DFT results

[PET-MAD-S 1.6 (machine-learned potential)] MgScS2I (I-4m2): unit-cell volume = 268.2 Å³, number of atoms in the cell = 10
[r²SCAN] Sc2NiAg (Fm-3m): unit-cell volume (16 atoms) = 284.4 Å³, volume per atom = 17.77 Å³
[r²SCAN] Sb (Im-3m): unit-cell volume = 53.81 Å³, number of atoms in the cell = 2
[SevenNet-l3i5 (machine-learned potential)] Mg3Cd3S3Te2Se (P31m): unit-cell volume (12 atoms) = 344.8 Å³
[r²SCAN] ScZr2N2 (Immm): unit-cell volume (Z = 2) = 145.1 Å³, volume per atom = 14.51 Å³
[r²SCAN] Au4In (P21/c): unit-cell volume (10 atoms) = 202.6 Å³
[r²SCAN] RaSnO3 (P63/mmc): unit-cell volume = 456.3 Å³, number of formula units Z = 6
[PET-OMat-S (machine-learned potential)] Ta5MoSi4 (P4/m): unit-cell volume (10 atoms) = 156.3 Å³
[HSE06] ScIrCoAl (F-43m): unit-cell volume (Z = 4) = 224.1 Å³
[PET-MAD-S 1.6 (machine-learned potential)] TiGe3C4 (P3m1): unit-cell volume = 98.27 Å³, number of atoms in the cell = 8
[PET-OMat-S (machine-learned potential)] YTi2Ir2 (I4/mmm): unit-cell volume = 193.9 Å³, number of formula units Z = 2, volume per atom = 19.39 Å³
[r2SCAN+D3(BJ)] HfSnS4 (C2/c): unit-cell volume = 550.9 Å³, number of atoms in the cell = 24
[PBEsol] Y2Pt10Zn3Ga (Amm2): unit-cell volume (32 atoms) = 496.1 Å³
[r²SCAN] Sc2WCo5B2 (P4/mbm): unit-cell volume (Z = 2) = 230.4 Å³, volume per atom = 11.52 Å³
[LDA] LiF: unit-cell volume = 61.98 Å³, number of atoms in the cell = 8, volume per atom = 7.747 Å³
[PBEsol] ordered Cd0.6Zn0.4S0.6Te0.3Se0.1 (P1): unit-cell volume = 503.1 Å³, number of atoms in the cell = 20, volume per atom = 25.16 Å³
[PBEsol] Ti2V2CN3 (Imm2): unit-cell volume = 143.6 Å³, number of formula units Z = 2
[r2SCAN+U] KBaCu3O6 (Cmcm): unit-cell volume = 719.4 Å³, number of formula units Z = 4
[r²SCAN] Sr2BiTiO6 (R-3): unit-cell volume (hexagonal axes) = 411.0 Å³, number of atoms in the cell = 30, volume per atom = 13.70 Å³
[PBEsol] Ba3ScCa2O9 (P-3m1): unit-cell volume = 237.7 Å³, number of formula units Z = 1
[GFN1-xTB (tight binding)] Ga3AlAs4 (P3m1): unit-cell volume (16 atoms) = 374.4 Å³
[r²SCAN] La4ON3 (Cmmm): unit-cell volume (16 atoms) = 291.0 Å³
[PET-OMAD-S (machine-learned potential)] PbSb2Te4 (I-4m2): unit-cell volume (Z = 2) = 468.4 Å³
[rVV10] ordered SnSe1.5Te0.5 (P-6m2): unit-cell volume = 334.6 Å³, number of atoms in the cell = 12
[AM05] FeCN2 (P-6m2): unit-cell volume (Z = 2) = 77.82 Å³
[PBEsol+U] LuYAl2O6 (P4/mmm): unit-cell volume (Z = 1) = 97.85 Å³
[PBEsol] Fe3TiSi2 (P-3m1): unit-cell volume = 64.97 Å³, number of atoms in the cell = 6
[LDA] RbNbO3 (R3m): unit-cell volume (hexagonal axes) = 194.2 Å³, number of formula units Z = 3
[PBEsol] PrPt (Pnma): unit-cell volume = 190.7 Å³, number of atoms in the cell = 8, volume per atom = 23.84 Å³
[rev-vdW-DF2] BiAlO3 (Cm): unit-cell volume (10 atoms) = 118.9 Å³
[r²SCAN] Zn2TiNbO6 (R-3): unit-cell volume (hexagonal axes, 60 atoms) = 769.2 Å³, volume per atom = 12.82 Å³
[r2SCAN+rVV10] KNa4BiO5 (C2/m): unit-cell volume (22 atoms) = 332.9 Å³